Simulation summary

compound, symmetry, theory, density of states at the Fermi level [per eV per atom]
YHf2N3, Immm, r²SCAN, 0.24
Gd2YMg3AgAu2, Amm2, r²SCAN, 0.71
Fe2RhSe4, C2/m, r2SCAN+rVV10, 0.42
LaIr2Zn9, I41/amd, r²SCAN, 0.41
BaYSe2, R-3m, r2SCAN+rVV10, 0.39
YScCSe, P-3m1, r²SCAN, 0.020
Ca2PdGa2, C2/m, r²SCAN, 0.56
Ba3LaIn4, P4/mmm, r²SCAN, 0.44
Ca2Ru2Ge2C, C2/m, r²SCAN, 0.34
CaScAu2Si2, P-6m2, r²SCAN, 0.45
SmCoSb3, Pbcm, r²SCAN, 0.43
Hf5MnSb2, I4/mcm, r²SCAN, 0.75
BaMg4Ge2, P4_2/mnm, r²SCAN, 0.36
G-phase Zr6Co16Ge7, -, r²SCAN, 0.40
PdPtCuZn, F-43m, r²SCAN, 0.17
TbRhSi3, I4mm, r²SCAN, 0.29
Ba2Zn5Al3, P-4m2, r²SCAN, 0.56
La3IrPd2Sn3, P-62m, r²SCAN, 0.34
NbPd2Au6, C2/m, r²SCAN, 0.61
Ba2Rh5Sn4, Fmmm, r²SCAN, 0.51
La3Ni2Ga3, C2/m, r²SCAN, 0.69
Sr3Ag2Al7, R-3m, r²SCAN, 0.40
HfCoSi, Pnma, r²SCAN, 0.40
Sr5Zn2Bi, I4/mcm, r²SCAN, 0.71